compound & symmetry & method & hole Fröhlich mass [mₑ] & electron Fröhlich mass [mₑ] \\
\hline
Cd4SeS3 & Pmn21 & r²SCAN & 0.95 & 0.14 \\
triclinic InPSe3S & P1, No. 1 & r²SCAN & 0.73 & 0.92 \\